DFT results

Compound & Space group & Theory & Remark & Result \\
\hline
MgCd$_4$Se$_5$ & R3m & HSE06 with spin–orbit coupling & - & undoped Seebeck coefficient (a, 900 K) -665 μV/K; undoped Seebeck coefficient (c, 900 K) -907 μV/K \\
MoCoB & Pnma & HSE06 with spin–orbit coupling & - & undoped Seebeck coefficient (c, 300 K) 10 μV/K; undoped Seebeck coefficient (c, 600 K) 24 μV/K; undoped Seebeck coefficient (c, 900 K) 33 μV/K \\
OsPS & P2$_1$/c & HSE06 with spin–orbit coupling & - & undoped Seebeck coefficient (best conducting, 900 K) -216 μV/K; undoped Seebeck coefficient (second, 900 K) 550 μV/K; undoped Seebeck coefficient (third, 900 K) -256 μV/K \\
Mg$_4$SnGe & R-3m & r²SCAN with spin–orbit coupling & The undoped crystal's own electrons and holes change the coefficient by 10 μV/K or more up to 10¹⁹ per cm³ at 300 K, up to 10¹⁹ at 600 K and up to 10²⁰ at 900 K, and the second set's often at heavier doping and lower temperature too. Those values, of which some even have their sign reversed, hang on the gap, and on giving electrons and holes the same relaxation time. r2SCAN usually makes a gap too narrow. HSE06 gives these bands a gap of 0.13 eV & undoped Seebeck coefficient (a, 300 K) -23 μV/K; undoped Seebeck coefficient (a, 600 K) -41 μV/K; undoped Seebeck coefficient (a, 900 K) -54 μV/K; undoped Seebeck coefficient (c, 300 K) -183 μV/K; undoped Seebeck coefficient (c, 600 K) -138 μV/K; undoped Seebeck coefficient (c, 900 K) -131 μV/K \\
La$_4$N$_2$S$_3$ & Pnnm & r²SCAN with spin–orbit coupling & - & undoped Seebeck coefficient (900 K) -232 μV/K \\
YAsTe & Pnma & r²SCAN with spin–orbit coupling & The undoped crystal's own electrons and holes change the coefficient by 10 μV/K or more up to 10²¹ per cm³ at 300 K, up to 10²¹ at 600 K and up to 10²¹ at 900 K, and the second set's often at heavier doping and lower temperature too. Those values, of which some even have their sign reversed, hang on the overlap, and on giving electrons and holes the same relaxation time. r2SCAN can close a real gap. HSE06 gives these bands no gap & undoped Seebeck coefficient (b, 300 K) -20 μV/K; undoped Seebeck coefficient (b, 600 K) -46 μV/K; undoped Seebeck coefficient (b, 900 K) -64 μV/K \\
Ba$_8$Bi$_4$OF$_2$ & I4/mmm & r²SCAN with spin–orbit coupling & The undoped crystal's own electrons and holes change the coefficient by 10 μV/K or more up to 10¹⁹ per cm³ at 300 K, up to 10¹⁹ at 600 K and up to 10²⁰ at 900 K, and the second set's often at heavier doping and lower temperature too. Those values hang on the gap, and on giving electrons and holes the same relaxation time. r2SCAN usually makes a gap too narrow. HSE06 gives these bands a gap of 0.38 eV & undoped Seebeck coefficient (a, 300 K) 68 μV/K; undoped Seebeck coefficient (a, 600 K) 57 μV/K; undoped Seebeck coefficient (a, 900 K) 42 μV/K \\
InP$_3$ (indium triphosphide) & R-3m & HSE06 with spin–orbit coupling & - & undoped Seebeck coefficient (300 K) 6 μV/K; undoped Seebeck coefficient (600 K) 14 μV/K; undoped Seebeck coefficient (900 K) 19 μV/K \\